Calculated properties

KNaYScTe4 [P2/m] was studied in PET-OMAD-S (machine-learned potential), where its volume of the unit cell (8 atoms) equals 251.5 Å³.
InTiO3 [Pbca] was studied in r²SCAN+U, where its volume of the unit cell (Z = 8) equals 536.0 Å³.
Within PET-OMat-S (machine-learned potential), Cu2SnSb [P-6m2] is found to have a unit cell volume (Z = 1) of 77.95 Å³.
Within PET-OMAD-S+D3(BJ) (machine-learned potential), titanium(IV) oxide [P3_121] is found to have a unit cell volume of 151.5 Å³ and a number of formula units Z of 3.